Calculated properties

Calculations on Eu on the Sr site (Eu_Sr) in cubic perovskite strontium metasilicate (in the growth that favours it most) with r2SCAN with HSE06 band edges yield a formation energy E_f of the defect with charge +2 for a Fermi level at the top of the valence band of -2.75 eV, a formation energy E_f of the defect with charge +1 for a Fermi level at the top of the valence band of -3.07 eV, a formation energy E_f of the defect with charge 0 for a Fermi level at the top of the valence band of 0.24 eV and a formation energy E_f of the defect with charge -1 for a Fermi level at the top of the valence band of 5.75 eV. With r2SCAN with HSE06 band edges, we obtain for a Sr-site vacancy (V_Sr) in Al2 Ca1 F2 O8 Sr5 (space group Fmm2) (site 8d at 0.17 0 0.34, in the growth that favours it most) (remark: further charges may be stable) a formation energy E_f of the defect with charge +4 for a Fermi level at the top of the valence band of 4.38 eV, a formation energy E_f of the defect with charge +2 for a Fermi level at the top of the valence band of 3.79 eV, a formation energy E_f of the defect with charge 0 for a Fermi level at the top of the valence band of 3.69 eV, a formation energy E_f of the defect with charge -1 for a Fermi level at the top of the valence band of 3.71 eV and a formation energy E_f of the defect with charge -2 for a Fermi level at the top of the valence band of 5.24 eV.